First-principles data

| crystal | space group | theory | density of states at the Fermi level [per eV per atom] |
|---|---|---|---|
| Ac2MgIrO6 | P2_1/c | r2SCAN | 0.12 |